At the DFT (r2SCAN) level, Ti5B2Te (I4/mcm, #140) shows a shear modulus of 85.8 GPa, a Young's modulus of 215 GPa, a Poisson ratio of 0.25, a density of 5.61 g/cm³ and a hydrostatic bulk modulus of 145 GPa.
At the DFT (r2SCAN) level, HfY3N4 (Cmmm, #65) shows a shear modulus of 147 GPa and a Young's modulus of 353 GPa.
According to r²SCAN+U, Sc2Fe2O7 (Fd-3m, #227) has a shear modulus of 71.5 GPa, a Young's modulus of 192 GPa, a Poisson ratio of 0.34, a density of 4.58 g/cm³, a hydrostatic bulk modulus of 205 GPa and a universal anisotropy index of 0.91.
According to DFT (r2SCAN), Al4Nb2Zr (I4/mmm, #139) has a shear modulus of 94 GPa and a Young's modulus of 230 GPa.
At the r²SCAN+rVV10 level, Ga3Ca2Ge (Pmm2, #25) shows a shear modulus of 45 GPa and a Young's modulus of 106 GPa.
According to DFT (r2SCAN), Al9Pt3Ca2 (Cmcm, #63) has a shear modulus of 85.7 GPa, a Young's modulus of 207 GPa, a Poisson ratio of 0.21, a density of 6.36 g/cm³, a hydrostatic bulk modulus of 116 GPa and a universal anisotropy index of 0.05.
According to DFT (r2SCAN), In6CuSr (P4/mmm, #123) has a shear modulus of 20.4 GPa, a Young's modulus of 53.7 GPa, a Poisson ratio of 0.32, a density of 6.76 g/cm³, a hydrostatic bulk modulus of 48.5 GPa and a universal anisotropy index of 0.17.
At the r²SCAN+rVV10 level, TcRe2I9 (P21/m, #11) shows a shear modulus of 8 GPa and a Young's modulus of 20 GPa.
At the r²SCAN+rVV10 level, EuGe16Te31 (P1, #1) shows a shear modulus of 9 GPa and a Young's modulus of 23 GPa.
According to DFT (r2SCAN), V5GaC2 (Immm) has a shear modulus of 114 GPa and a Young's modulus of 294 GPa.
According to DFT (r2SCAN), Zn2AuCa3 (P4/mmm, #123) has a shear modulus of 21.5 GPa, a Young's modulus of 55.2 GPa, a Poisson ratio of 0.28, a density of 5.16 g/cm³, a hydrostatic bulk modulus of 42.1 GPa and a universal anisotropy index of 0.45.
According to DFT (r2SCAN), Ti4AlN2S (P-6m2, #187) has a shear modulus of 120 GPa, a Young's modulus of 292 GPa, a Poisson ratio of 0.22, a density of 4.58 g/cm³, a hydrostatic bulk modulus of 172 GPa and a universal anisotropy index of 0.11.
According to DFT (r2SCAN), Ra2Sn (Pnma) has a shear modulus of 11 GPa and a Young's modulus of 27 GPa.
At the DFT (r2SCAN) level, Ta4BaO11 (R32, #155) shows a shear modulus of 40.0 GPa, a Young's modulus of 112 GPa, a Poisson ratio of 0.40, a density of 8.17 g/cm³, a hydrostatic bulk modulus of 189 GPa and a universal anisotropy index of 29.
At the DFT (r2SCAN) level, Sc5YN6 (C2/m, #12) shows a shear modulus of 156 GPa, a Young's modulus of 373 GPa, a Poisson ratio of 0.19, a density of 4.61 g/cm³, a hydrostatic bulk modulus of 203 GPa and a universal anisotropy index of 0.03.
At the DFT (r2SCAN) level, La2(HPO3)3·2H2O (P-1, #2) shows a shear modulus of 19.9 GPa, a Young's modulus of 51.9 GPa, a Poisson ratio of 0.30, a density of 3.45 g/cm³, a hydrostatic bulk modulus of 41.6 GPa and a universal anisotropy index of 1.0.